DFT results

Calculations on Na2AgPtO4 (space group P2/m) with r2SCAN yield an Ag-projected spin moment magnitude from a calculation with spin-orbit coupling of 0.36 Bohr magnetons.